Calculated properties

formula  symmetry  theory  remark  result
Y2AsBr2  P-3m1  r2SCAN  -  magnetic moment 0.00 μB per formula unit
rhombohedral AlBaPt  R-3m  r2SCAN+rVV10  the magnetic order is undecided  magnetic moment 0.20 μB/formula unit
tetragonal CuF2Sr2Te2  P-4m2  r2SCAN  -  magnetic moment per formula unit 0.00 μB
MnSc2HfSe6  C2/m  r2SCAN+rVV10  -  magnetic moment per formula unit 0.00 μB
melilite-type Ba2MnO7Si2  -  r2SCAN+U  the magnetic order is undecided  total spin moment 0.00 μB per formula unit
Ag2GaAlS4  I-4  r2SCAN  -  magnetic moment per formula unit 0.00 μB
perovskite O3TiY  Pnma  r2SCAN+U+rVV10  -  magnetic moment 1.0 μB/formula unit
monoclinic BaBi2Pd2  P21/m  r2SCAN+rVV10  -  net moment 0.00 μB/formula unit
monoclinic F8Lu2Yb  Cm  r2SCAN  -  total spin moment 0.00 μB/formula unit
tetragonal CaIrMnSi2  I-4m2  N12  -  net magnetic moment 2.27 μB/formula unit
tetragonal uranium nitride bromide  P4/nmm  vdW-DF2  -  magnetic moment 2.00 μB per formula unit
monoclinic Cs2Hf4O9  C2/m  r2SCANh  -  total spin moment 0.00 μB/formula unit